Calculated properties

NpSn3 in P4/mmm | LDA | conventional cell volume 92.49 Å³ | number of atoms in the cell 4 | volume per atom 23.12 Å³
tetragonal Cs$_5$AuS$_2$Se in P4/mmm | GGA-PBEsol | conventional cell volume (Z = 1) 451.3 Å³ | volume per atom 50.15 Å³
orthorhombic Sc$_4$Sb$_3$Te in Cmmm | r²SCAN | conventional cell volume (Z = 2) 407.0 Å³
trigonal Sc$_2$InGaO$_6$ in P-3m1 | GGA-PBE | conventional cell volume (10 atoms) 126.2 Å³
orthorhombic RuIrNiSi$_6$ in Imm2 | MACE-MPA-0 (machine-learned potential) | conventional cell volume 266.5 Å³ | number of formula units Z 2 | volume per atom 14.81 Å³
monoclinic Dy$_2$O$_3$ in C2/m | r2SCAN+rVV10 | conventional cell volume 406.2 Å³ | number of formula units Z 6 | volume per atom 13.54 Å³
orthorhombic HfGe$_2$ in Cmcm | rev-vdW-DF2 | conventional cell volume 220.4 Å³ | number of atoms in the cell 12
Sc5AlN6 in C2/m | PET-MAD-S 1.6 (machine-learned potential) | conventional cell volume 259.3 Å³ | number of atoms in the cell 24